Computed values

Formula	Symmetry	System	Theory	Remark	Result
LaMg2Si2	I4/mmm	-	r2SCAN	-	electronic DOS at the Fermi energy 0.42 per eV per atom
ZnGeTeO6	No. 163	-	r2SCAN	-	Te 5s orbital occupancy per atom 0.7; DOS-weighted average of E − E_VBM over occupied Te 5s states -9.57 eV; Te 5p orbital occupancy per atom 1.2; DOS-weighted average of E − E_VBM over occupied Te 5p states -5.26 eV; O 2p orbital occupancy per atom 5.0; DOS-weighted average of E − E_VBM over occupied O 2p states -2.55 eV
Hg3HfSe2Cl6	No. 14	-	r2SCAN+rVV10	-	DOS-weighted average of E − E_VBM over occupied Cl 3p states -1.74 eV
V2MoCr	F-43m	-	r2SCAN	-	ε2 at 3 eV excluding the intraband (Drude) term 25; ε2 at 5 eV excluding the intraband (Drude) term 14
Cr2AsSe	P-6m2	-	r2SCAN	-	saturation magnetization 1.13 T; spin polarisation at the Fermi level 98 %
YVO4 (yttrium orthovanadate)	No. 141	(310) slab	r2SCAN	-	specific surface energy 0.8 J m-2
CaMg2Ag2Sn2	No. 166	-	r2SCAN	-	modulus of elasticity in shear 27.6 GPa; Young modulus 70.0 GPa; negative ratio of transverse to axial strain 0.27; volumetric mass density 5.57 g/cc; bulk modulus 48.5 GPa; A^U 1.9
WCl4	C2/m	-	optB88-vdW	-	calculated energy gap 0.1 eV
CaMg2Ni2	No. 139	-	r2SCAN	-	N_3d(EF) of Ca in states/(eV·Ca atom) 0.20; N_3d(EF) of Ni in states/(eV·Ni atom) 0.49
Ca2Cu(PO4)2	No. 12	-	r2SCAN	-	calculated energy gap 1.9 eV
SrCo2As2	No. 139	-	r2SCAN	-	lowest zone-center optical phonon frequency (negative if imaginary) 111.9 cm-1
BiAs (bismuth arsenide)	No. 160	-	r2SCAN+rVV10	-	shortest Bi–As bond length 2.82 angstrom
La4Sn2Bi	No. 122	-	r2SCAN	-	main component Vzz of the EFG tensor at La -5.24 ×10²¹ V/m²; asymmetry parameter η of the La EFG tensor 0.24; unsigned quadrupole coupling constant (QCC) of La 26.1 MHz; highest La NQR frequency 5.56 MHz; main component Vzz of the EFG tensor at Sn 5.28 ×10²¹ V/m²; asymmetry parameter η of the Sn EFG tensor 0.58
vacancy-ordered double perovskite potassium hexachlorotitanate	-	-	r2SCAN+rVV10 shifted to the HSE06 gap	-	zero-frequency electronic refractive index 1.90; ion-clamped dielectric constant 3.60; RI at 589 nm 1.99; Abbe number (νd) 13; direct absorption onset at α = 1 μm⁻¹ 3.51 eV; calculated absorption onset energy minus bandgap 0.13 eV
C16H13NO6W	No. 2	-	r2SCAN+rVV10	-	Bader partial charge averaged over N sites -1.26 e; Bader partial charge averaged over H sites 0.06 e; Bader partial charge averaged over W sites 1.65 e; Bader partial charge averaged over C sites 0.37 e; Bader partial charge averaged over O sites -1.18 e
NbAu	P4/mmm	+2% biaxial strain in the (001) plane	HISS	-	mean atomic volume 18 A^3/atom
CaLaMg2Co	No. 123	-	r2SCAN	-	TN 156 K; MFA critical temperature Tc 200 K; magnon bandwidth 257 meV; maximum magnon propagation speed 96 km s⁻¹
FrSb	P212121	-	r2SCAN+rVV10	-	calculated smallest direct band-gap energy Eg,dir 0.60 eV; calculated Eg^SOC 0.56 eV; calculated min. direct gap (incl. SOC) 0.56 eV
MgCu2SiSeTe3	No. 8	+1.5% biaxial strain in the (001) plane	r2SCAN	-	mean atomic volume 27 A^3/atom
TlAlO2	No. 227	-	r2SCAN	-	O 2p orbital occupancy per atom 5.2; DOS-weighted average of E − E_VBM over occupied O 2p states -1.96 eV
Ti3Ni2Ga3	No. 189	on the lattice of Ti3Ru2Ga3	optB88-vdW	-	electronic density of states near the Fermi level (within about 0.2 eV) 0.938 states/eV per atom
V2O2(OH)3	No. 8	-	r2SCAN+U+rVV10	-	Bader partial charge averaged over V sites 2.08 e; Bader partial charge averaged over O sites -1.22 e; Bader partial charge averaged over H sites 0.65 e
Rb5IBr4	No. 71	-	r2SCAN+rVV10	-	mean atomic volume 42 A^3/atom
NiAs-type AlAs	P63/mmc	-1% uniaxial strain along [0001]	GFN1-xTB (tight binding)	doubtful: it relaxed to a cell whose proportions differ from the given one's by over 8%	total energy per atom referenced to zero strain 0.510 meV atom⁻¹; stress along the uniaxial loading direction (positive for tension) -1.478 GPa